{"compound": "cubic TiCu3LiS4", "space_group": "P-43m", "system": "geometry: r2SCAN", "method": "HISS", "calculated lowest direct bandgap [eV]": 3.37}
{"compound": "rhombohedral PrH2Br", "space_group": "R-3m", "method": "HSE06", "remark": "4f levels left out", "calculated lowest direct bandgap [eV]": 2.74}
{"compound": "monoclinic YSb3Se6", "space_group": "P21/m", "method": "HSE06", "calculated lowest direct bandgap [eV]": 1.23}
{"compound": "trigonal Al2Mg2Te2Se3", "space_group": "P-3m1", "method": "GW (G0W0@r2SCAN)", "calculated lowest direct bandgap [eV]": 3.63, "Z_VBM": 0.78, "renormalisation factor Z at the conduction-band minimum": 0.80, "calculated band gap including spin-orbit coupling [eV]": 3.09, "calculated SOC-corrected minimum direct gap [eV]": 3.60}